{"formula": "strontium platinum antimonide SrPtSb2", "sg": "Cmcm, No. 63", "xc": "r2SCAN+rVV10", "energy above the hull (EAH) [meV/atom]": 54, "atomization energy per atom [eV atom⁻¹]": 4.25, "N(E_F) [per eV per atom]": 0.30, "bare linear specific-heat coefficient γ_b [mJ/(mol K²)]": 2.84, "mass density [g/cc]": 8.22, "DFT+SOC formation energy [eV atom⁻¹]": -0.819}